* orthorhombic ScMoB₄ (Immm): r²SCAN density of states at the Fermi level 0.31 per eV per atom
* V4CN (P21/c): r²SCAN density of states at the Fermi level 0.53 per eV per atom